- francisite-type ClCu3ErO8Se2: r2SCAN+U mean Bader basin volume V_Bader of Er 12.7 Å3, mean Bader basin volume V_Bader of Cu 10.5 Å3, mean Bader basin volume V_Bader of Se 15.0 Å3, mean Bader basin volume V_Bader of Cl 29.8 Å3, mean Bader basin volume V_Bader of O 12.7 Å3
- orthorhombic F12GeS2 (space group Pnnm, no. 58): r2SCAN+rVV10 mean Bader basin volume V_Bader of Ge 5.4 Å3, mean Bader basin volume V_Bader of S 8.7 Å3, mean Bader basin volume V_Bader of F 14.4 Å3
- hexagonal K4O7P2 (space group P63/mmc, no. 194): DFT-r2SCAN mean Bader basin volume V_Bader of K 20.0 Å3, mean Bader basin volume V_Bader of P 2.8 Å3, mean Bader basin volume V_Bader of O 18.1 Å3
- hexagonal Au2Ga2LaZr (space group P-6m2, no. 187): DFT-r2SCAN mean Bader basin volume V_Bader of La 23.2 Å3, mean Bader basin volume V_Bader of Zr 14.7 Å3, mean Bader basin volume V_Bader of Au 25.9 Å3, mean Bader basin volume V_Bader of Ga 18.4 Å3
- monoclinic Bi2CuO6Sb (space group P21/c, no. 14): DFT-r2SCAN mean Bader basin volume V_Bader of Bi 17.7 Å3, mean Bader basin volume V_Bader of Cu 13.8 Å3, mean Bader basin volume V_Bader of Sb 9.0 Å3, mean Bader basin volume V_Bader of O 13.1 Å3
- monoclinic NaO6Sr2Te (space group P21/c, no. 14): DFT-r2SCAN mean Bader basin volume V_Bader of Na 7.5 Å3, mean Bader basin volume V_Bader of Sr 16.9 Å3, mean Bader basin volume V_Bader of Te 8.2 Å3, mean Bader basin volume V_Bader of O 15.1 Å3
- K2ZrW3O12 (space group R-3m): DFT-r2SCAN mean Bader basin volume V_Bader of K 23.6 Å3, mean Bader basin volume V_Bader of Zr 10.1 Å3, mean Bader basin volume V_Bader of W 8.6 Å3, mean Bader basin volume V_Bader of O 15.7 Å3
- monoclinic HI2Sr (space group C2/m, no. 12): r2SCAN+rVV10 mean Bader basin volume V_Bader of Sr 20.5 Å3, mean Bader basin volume V_Bader of H 8.0 Å3, mean Bader basin volume V_Bader of I 55.2 Å3
- orthorhombic AgSe2Yb (space group P212121, no. 19): r2SCAN+rVV10 mean Bader basin volume V_Bader of Ag 21.0 Å3, mean Bader basin volume V_Bader of Yb 15.2 Å3, mean Bader basin volume V_Bader of Se 29.7 Å3
- triclinic C13H11IN2O4S (space group P-1, no. 2): r2SCAN+rVV10 mean Bader basin volume V_Bader of C 10.5 Å3, mean Bader basin volume V_Bader of H 5.9 Å3, mean Bader basin volume V_Bader of O 16.5 Å3, mean Bader basin volume V_Bader of N 10.4 Å3, mean Bader basin volume V_Bader of S 5.6 Å3, mean Bader basin volume V_Bader of I 46.6 Å3
- tetragonal CoI4Li2 (space group I-42m, no. 121): r2SCAN+U+rVV10 mean Bader basin volume V_Bader of Li 4.1 Å3, mean Bader basin volume V_Bader of Co 15.6 Å3, mean Bader basin volume V_Bader of I 53.8 Å3
- triclinic C17H14O3 (space group P-1, no. 2): r2SCAN+rVV10 mean Bader basin volume V_Bader of C 10.0 Å3, mean Bader basin volume V_Bader of H 6.2 Å3, mean Bader basin volume V_Bader of O 15.2 Å3
- monoclinic Bi2IrMg8 (space group C2/m, no. 12): DFT-r2SCAN mean Bader basin volume V_Bader of Mg 8.9 Å3, mean Bader basin volume V_Bader of Ir 67.8 Å3, mean Bader basin volume V_Bader of Bi 55.8 Å3
- orthorhombic O12RaSn4Sr3 (space group Amm2, no. 38): DFT-r2SCAN mean Bader basin volume V_Bader of Ra 23.3 Å3, mean Bader basin volume V_Bader of Sr 16.4 Å3, mean Bader basin volume V_Bader of Sn 9.6 Å3, mean Bader basin volume V_Bader of O 13.5 Å3
- rhombohedral Be9HfMo2 (space group R-3m, no. 166): DFT-r2SCAN mean Bader basin volume V_Bader of Hf 13.9 Å3, mean Bader basin volume V_Bader of Mo 18.2 Å3, mean Bader basin volume V_Bader of Be 7.9 Å3
- orthorhombic Ir2La4Sn (space group Cmcm, no. 63): DFT-r2SCAN mean Bader basin volume V_Bader of La 25.4 Å3, mean Bader basin volume V_Bader of Ir 33.7 Å3, mean Bader basin volume V_Bader of Sn 44.8 Å3
- hexagonal CuInSc (space group P-6m2, no. 187): DFT-r2SCAN mean Bader basin volume V_Bader of Sc 12.3 Å3, mean Bader basin volume V_Bader of Cu 19.4 Å3, mean Bader basin volume V_Bader of In 25.2 Å3
- orthorhombic La3Ru (space group Cmcm, no. 63): DFT-r2SCAN mean Bader basin volume V_Bader of La 31.9 Å3, mean Bader basin volume V_Bader of Ru 30.9 Å3
- monoclinic Al2Br8Cu (space group C2/m, no. 12): r2SCAN+U+rVV10 mean Bader basin volume V_Bader of Cu 12.1 Å3, mean Bader basin volume V_Bader of Al 5.4 Å3, mean Bader basin volume V_Bader of Br 38.5 Å3
- cubic AlNb6Sb (space group Pm-3, no. 200): DFT-r2SCAN mean Bader basin volume V_Bader of Nb 17.6 Å3, mean Bader basin volume V_Bader of Al 14.7 Å3, mean Bader basin volume V_Bader of Sb 23.4 Å3
- tetragonal NZr2 (space group I41/amd, no. 141): DFT-r2SCAN mean Bader basin volume V_Bader of Zr 18.2 Å3, mean Bader basin volume V_Bader of N 12.8 Å3
- tetragonal Al6Ga2La (space group P4/mmm, no. 123): DFT-r2SCAN mean Bader basin volume V_Bader of La 22.6 Å3, mean Bader basin volume V_Bader of Ga 24.9 Å3, mean Bader basin volume V_Bader of Al 15.6 Å3
- Sr4GeSi (space group R-3m): DFT-r2SCAN mean Bader basin volume V_Bader of Sr 24.6 Å3, mean Bader basin volume V_Bader of Ge 62.2 Å3, mean Bader basin volume V_Bader of Si 62.0 Å3
- hexagonal Bi3CuY5 (space group P-62m, no. 189): r2SCAN+rVV10 mean Bader basin volume V_Bader of Y 18.3 Å3, mean Bader basin volume V_Bader of Cu 23.8 Å3, mean Bader basin volume V_Bader of Bi 40.8 Å3
- tetragonal InRu5Ti4 (space group P4/mmm, no. 123): DFT-r2SCAN mean Bader basin volume V_Bader of Ti 9.1 Å3, mean Bader basin volume V_Bader of Ru 19.3 Å3, mean Bader basin volume V_Bader of In 15.5 Å3
- tetragonal Nb2Rh9Ti (space group P4/mmm, no. 123): DFT-r2SCAN mean Bader basin volume V_Bader of Ti 9.0 Å3, mean Bader basin volume V_Bader of Nb 11.8 Å3, mean Bader basin volume V_Bader of Rh 15.4 Å3
- orthorhombic Al4PtRu3 (space group Pmmm, no. 47): DFT-r2SCAN mean Bader basin volume V_Bader of Ru 21.8 Å3, mean Bader basin volume V_Bader of Pt 22.7 Å3, mean Bader basin volume V_Bader of Al 4.9 Å3
- orthorhombic Ba2GaN (space group Pnma, no. 62): r2SCAN+rVV10 mean Bader basin volume V_Bader of Ba 29.6 Å3, mean Bader basin volume V_Bader of Ga 36.7 Å3, mean Bader basin volume V_Bader of N 17.5 Å3
- Ni2TiAl (space group Fm-3m): DFT-r2SCAN mean Bader basin volume V_Bader of Ni 16.7 Å3, mean Bader basin volume V_Bader of Ti 9.4 Å3, mean Bader basin volume V_Bader of Al 7.2 Å3
- monoclinic O9V3Zr (space group Cc, no. 9): r2SCAN+U mean Bader basin volume V_Bader of Zr 10.2 Å3, mean Bader basin volume V_Bader of V 8.1 Å3, mean Bader basin volume V_Bader of O 18.7 Å3
- monoclinic K2Se6TiU2 (space group C2/m, no. 12): r2SCAN+rVV10 mean Bader basin volume V_Bader of K 22.1 Å3, mean Bader basin volume V_Bader of U 21.2 Å3, mean Bader basin volume V_Bader of Ti 11.6 Å3, mean Bader basin volume V_Bader of Se 37.2 Å3
- triclinic InP3Rb6 (space group P1, no. 1): r2SCAN+rVV10 mean Bader basin volume V_Bader of Rb 31.0 Å3, mean Bader basin volume V_Bader of In 29.4 Å3, mean Bader basin volume V_Bader of P 46.9 Å3